Ca2Na13P3U2 [R-3m]
functional: r²SCAN
total magnetic moment: 0.00 μB/formula unit

CsNaMoCl6 [P312]
functional: TASK
remark: another spin order may be lower
total magnetic moment: 2.00 μB/formula unit